Computed values

Formula  Method  Remark  Valence offset (film less substrate) [eV]  Conduction offset (film less substrate) [eV]
film of Sb2Se3(100) on InGaAs2(100) [zincblende (110)]  r²SCAN+rVV10 with HSE06 band edges  -  -0.991  -0.210
F-43m SiGe(110) on Fm-3m AgCl(110), fit 2  r²SCAN+rVV10 with HSE06 band edges  -  1.17  -0.184
film of ZnO(11-20) on InGa3N4(010) [wurtzite (11-20)]  r²SCAN+rVV10 with HSE06 band edges  -  -0.922  -0.588
film of RbMnF3(100) on cubic GeTe(100)  r²SCAN+rVV10 with HSE06 band edges  -  -1.49  3.72
Pbam Ca2SnO4(010) on R-3m NiBr2(0001)  r²SCAN+rVV10 with HSE06 band edges  -  0.792  1.99
film of ferroelectric orthorhombic HfO2(210) on ScAl3N4(010) [wurtzite (11-20)]  r²SCAN+rVV10 with HSE06 band edges  -  -1.61  -0.614
Fm-3m BaS(100) on Pnma BeAl2O4(010)  r²SCAN+rVV10 with HSE06 band edges  -  2.69  -2.65
film of ZnF2(100) on BeTe(110)  r²SCAN+rVV10 with HSE06 band edges  -  -4.88  -1.11
film of BeTe(100) on SrBi2Ta2O9(100)  r²SCAN+rVV10 with HSE06 band edges  -  2.57  1.21
film of GaP(110) on SiGe(110)  r²SCAN+rVV10 with dielectric-dependent hybrid r²SCAN band edges  not checked against measurements  -0.87  0.42
F-43m BeTe(110) on F-43m LuNiSb(110)  r²SCAN+rVV10 with HSE06 band edges  -  -0.756  1.28
film of CdSnP2(100) on FeP2(101)  r²SCAN+rVV10 with HSE06 band edges  -  0.27  -0.14
film of BaZnOS(001) on Si(111)  r²SCAN+rVV10 with HSE06 band edges  -  -0.270  1.99
film of cubic CdS(110) on AlInP2(112) [zincblende (110)], coincidence cell 2  r²SCAN+rVV10 with HSE06 band edges  not checked against measurements  -0.79  -0.87
film of BiOI(001) on WSe2(0001)  r²SCAN+rVV10 with HSE06 band edges  -  -1.74  -1.14
Fm-3m SrS(100) on Pm-3m BaSnO3(100)  r²SCAN+rVV10 with HSE06 band edges  -  1.89  2.72
F-43m ZnS(110) on P-4m2 Ga2AsP(100) [zincblende (110)]  r²SCAN+rVV10 with HSE06 band edges  not checked against measurements  -1.37  0.27
P63/mmc MoTe2(0001) on I41/a BaAu2O4(100)  r²SCAN+rVV10 with HSE06 band edges  -  1.66  -0.138